First-principles data

## La3SiH4 (space group P4/mmm)
r²SCAN results
crystallographic density Dx: 5.32 g/cm3
decomposition energy (negative if stable): 25 meV per atom
E_coh: 3.96 eV/atom
DOS at EF: 0.30 per eV per atom

## orthorhombic K2RhCl5·H2O (space group Pnma, No. 62)
r2SCAN+rVV10 results
crystallographic density Dx: 2.85 g/cm3
decomposition energy (negative if stable): -9 meV per atom
E_coh: 3.47 eV/atom